formula	space group	theory	result
Mg₃Ge₂	#96	GGA-PBEsol	cell volume V (20 atoms) 392.1 Å³
ZnBe₂N₂	#166	r2SCANh	volume of the unit cell (hexagonal axes) 132.4 Å³; number of atoms in the cell 15